DFT results

Formula & Space group & Case & Functional & Remark & Result \\
\hline
bilayer with WSeTe on top of InSe & - & - & r2SCAN+rVV10 with HSE06 band edges & this method failed a lab check: barrier for holes & valence band step from the top layer to the bottom layer -1.73 eV \\
Ca(H2SO4)2(HSO4)2 & P-1 & (011) surface, ending in O (out of SO3) over H, SO2 (out of SO3) and O, from the bulk band edges & HSE & - & VBM depth below vacuum 10.1 eV \\
Rb$_3$TlCe$_3$S$_8$ & No. 166 & - & r2SCAN+rVV10 & - & average volume per atom 30 Å³/atom \\
Li$_2$SnSe$_3$ & No. 36 & - & the study of doping limits (r2SCAN+rVV10, against HSE06's band edges) & - & p-type Fermi-level pinning energy above the valence-band maximum 0.91 eV \\